Simulation summary

We ran rVV10 on MgThI4Br2 (space group C2/m) and found that its volume of the unit cell is 633.6 Å³ and its number of formula units Z is 2. When tetragonal Mo2 Ta3 W1 (space group P4/mmm, tetragonal) is calculated with SevenNet-0 (machine-learned potential), the unit-cell volume is 102.0 Å³, the number of atoms in the cell is 6 and the volume per atom is 17.00 Å³. When hexagonal As1 Ru1 Zn1 (space group P-62m, hexagonal) is calculated with PBEsol, the unit cell volume (Z = 3) is 131.6 Å³. We ran HSE06+D3(BJ) on InSbS4 (space group P2/m) and found that its cell volume V is 130.2 Å³, its number of formula units Z is 1 and its volume per atom is 21.69 Å³. We ran PBEsol on cubic Au1 Ba2 O6 Sc1 (space group Fm-3m, cubic) and found that its cell volume is 541.8 Å³ and its number of formula units Z is 4. We ran PET-MAD-S 1.6+D3(BJ) (machine-learned potential) on orthorhombic titanium orthosilicate (space group Pnc2, orthorhombic) and found that its unit cell volume is 105.3 Å³, its number of formula units Z is 2 and its volume per atom is 8.773 Å³. When orthorhombic In1 Na1 Te2 (space group Ibam, orthorhombic) is calculated with r2SCAN+rVV10, the conventional cell volume is 495.2 Å³ and the number of formula units Z is 4. We ran r2SCAN+rVV10 on hexagonal In3 Mg3 Ni2 Zn1 (space group P-62m, hexagonal) and found that its volume of the conventional unit cell (Z = 1) is 154.6 Å³. When monoclinic Al3 C1 N2 Zr6 (space group C2/m, monoclinic) is calculated with r2SCAN, the unit cell volume is 400.2 Å³, the number of atoms in the cell is 24 and the volume per atom is 16.67 Å³. We ran PBE on tetragonal Sr-122 (space group I4/mmm, tetragonal) (remark: doubtful) and found that its unit cell volume (10 atoms) is 182.9 Å³. We ran TM on ScGaAl2N4 (space group Cmmm) and found that its unit cell volume is 151.1 Å³, its number of formula units Z is 2 and its volume per atom is 9.443 Å³. When Ag2Al7 (space group P-31m) is calculated with r2SCAN, the unit cell volume is 146.2 Å³ and the number of formula units Z is 1. When trigonal Ga2 Ni2 Sn1 (space group P-3m1, trigonal) is calculated with r2SCAN, the cell volume (5 atoms) is 75.90 Å³. When CoGaGe (space group F-43m) is calculated with PBEsol, the unit cell volume is 172.9 Å³ and the number of atoms in the cell is 12. We ran SevenNet-l3i5 (machine-learned potential) on 2H-copper indium oxide (space group P63/mmc, hexagonal) and found that its cell volume (Z = 2) is 113.5 Å³. We ran r2SCAN+U on monoclinic F1 Mn1 O4 S1 (space group C2/c, monoclinic) and found that its volume of the conventional unit cell (Z = 8) is 897.7 Å³. We ran HSE06 on rhombohedral lanthanum zinc titanate (space group R-3, rhombohedral) and found that its unit cell volume (hexagonal axes) is 367.6 Å³ and its number of formula units Z is 3. When tetragonal Ag3 Bi1 Se4 (space group I-42m, tetragonal) is calculated with PET-OMAD-S (machine-learned potential), the unit-cell volume (Z = 2) is 436.7 Å³. We ran r2SCAN+U on triclinic Be4 Fe3 O24 Si6 Zn5 (space group P1, triclinic) and found that its volume of the unit cell (42 atoms) is 427.6 Å³. When cubic gallium nitride is calculated with PBEsol, the unit cell volume (Z = 4) is 90.92 Å³. We ran PET-MAD-S 1.6 (machine-learned potential) on cubic Cd4 S3 Se1 (space group Pm-3m, cubic) and found that its cell volume is 167.1 Å³, its number of formula units Z is 1 and its volume per atom is 20.89 Å³. We ran PBE on Ga5Sb4Bi (space group R3m) and found that its unit-cell volume (hexagonal axes, Z = 3) is 920.8 Å³ and its volume per atom is 30.69 Å³. When hexagonal Sc1 Tc2 (space group P63/mmc, hexagonal) is calculated with r2SCAN, the cell volume V (24 atoms) is 403.0 Å³. When cubic Cu1 La1 Pd1 Y1 (space group F-43m, cubic) is calculated with MS1, the unit cell volume (Z = 4) is 364.2 Å³.